Compound, Symmetry, Method, States at the Fermi level [per eV per atom]
NdNi2Sn2, P4/nmm, r²SCAN, 0.57
Ba2SrAg3, P4/mmm, r²SCAN, 0.92
Sc2ZrCuO, P4/mmm, r²SCAN, 0.46
YScCr2B8, Pmc21, r²SCAN, 0.040
La5Pb3, P63/mcm, r²SCAN, 0.51
Zr2ZnAl3, P63/mmc, r²SCAN, 0.50
Ti8Ga2C3N3, P-3m1, r²SCAN, 0.34
La6Ga2Si, Immm, r²SCAN, 0.91
IrPd4Pt15, P4/mmm, r²SCAN, 1.64
Zr3Ti2Ge3, P6_3/mcm, r²SCAN, 0.46
MgAg4Sb2, R-3m, r²SCAN, 0.21
Mg4VPt5, P4/mmm, r²SCAN, 0.34
Y6C2NS3, C2/m, r²SCAN, 0.16
Ag5Al3, P-1, r²SCAN, 0.25
MnRh6Cu, P4/mmm, r²SCAN, 1.34
CaMg2Zn2Sn2, R-3m, r²SCAN, 0.18
NiRh2Cu, I-4m2, r²SCAN, 1.18
CoIr3, Pmm2, r²SCAN, 0.78
Ti4VGe3, I4/mcm, r²SCAN, 0.54
SmRe4Si2, P4_2/mnm, r²SCAN, 0.51
La2GeN, Cmcm, r²SCAN, 0.50
TbAl4, Imma, r²SCAN, 0.25
pyrite-type CoTe2, -, r²SCAN, 0.27
Hf2FeRu, P4/mmm, r²SCAN, 0.26
FeCo4Pt5, Pmmm, r²SCAN, 0.64
Ca2Ni6SiB, R-3m, r²SCAN, 0.45
NbCoRuAl, F-43m, r²SCAN, 0.34
Y2Ir3Si5, Ibam, r²SCAN, 0.33
AgAu6Zn2, C2/m, r²SCAN, 0.26
CaIrZnSn, Cmc2_1, r²SCAN, 0.42
VMoAl, Cmcm, r²SCAN, 0.43
Sc4CuAgGa2, R-3m, r²SCAN, 0.53